DFT results

r2SCAN with HSE06 band edges run on rhombohedral calcium cyanamide (R-3m), Na substitutional on Ca (remark: further charges may be stable) finished: unpaired electrons (charge 0) = 1, unpaired electrons (charge -1) = 0.00
r2SCAN with HSE06 band edges run on lime (calcium oxide), Na substitutional on Ca (remark: further charges may be stable) finished: unpaired electrons (charge 0) = 1, unpaired electrons (charge -1) = 0.00
r2SCAN with HSE06 band edges run on Mg2Pt3O8 (C2/m), C on O's site, site 4i at 0.1 0 0.36 (remark: further charges may be stable) finished: unpaired electrons (charge 0) = 0.00, unpaired electrons (charge -1) = 1
r2SCAN+rVV10 with HSE06 band edges run on defect chalcopyrite zinc aluminum telluride, Te-on-Al antisite, site 2b at 0 0 0.5 (remark: further charges may be stable) finished: unpaired electrons (charge +1) = 0.00, unpaired electrons (charge 0) = 1, unpaired electrons (charge -1) = 0.00, unpaired electrons (charge -3) = 0.00
r2SCAN+rVV10 with HSE06 band edges run on chalcostibite copper antimony disulfide (Pnma), S-on-Sb antisite finished: unpaired electrons (charge +1) = 0.00, unpaired electrons (charge 0) = 1, unpaired electrons (charge -1) = 0.00
r2SCAN with HSE06 band edges run on tetragonal BaHfN2 (P4/nmm), Al substitutional on Hf finished: unpaired electrons (charge 0) = 1, unpaired electrons (charge -1) = 0.00
r2SCAN with HSE06 band edges run on thortveitite-type scandium disilicate, Sc interstitial (remark: further charges may be stable) finished: unpaired electrons (charge +3) = 0.00, unpaired electrons (charge +2) = 1, unpaired electrons (charge +1) = 0.00
r2SCAN with HSE06 band edges run on orthorhombic MgHf2O5 (Cmcm), Hf monovacancy finished: unpaired electrons (charge -4) = 0.00